## Mn5Ge2 in Ibam, orthorhombic, one germanium and one manganese atom with their lattice sites swapped, charge: 0
r2SCAN results
formation energy of a close antisite pair: 1.97 eV

## cubic Laves phase Rh2Y, one rhodium and one yttrium atom with their lattice sites swapped, charge: 0
r2SCAN results
formation energy of a close antisite pair: 3.50 eV

## TlMg2Li in Fm-3m, cubic, one lithium and one magnesium atom with their lattice sites swapped, charge: 0
r2SCAN results
formation energy of a close antisite pair: 0.09 eV

## skutterudite IrP3 in Im-3, cubic, one iridium and one phosphorus atom with their lattice sites swapped, charge: 0
r2SCAN results
formation energy of a close antisite pair: 5.45 eV